crystal; space group; system; method; lattice thermal conductivity [W/(m K)]; isotopically pure lattice thermal conductivity [W/(m K)]; lattice thermal conductivity in 100 nm grains [W/(m K)]; lattice thermal diffusivity [mm²/s]; isochoric heat capacity [MJ/(m³ K)]; heat capacity weighted anharmonic linewidth percent of frequency
Rb2Te5; C2/m; at 300 K; r2SCAN+rVV10; 0.75; 0.75; 0.65; 0.71; 1.05; 4.1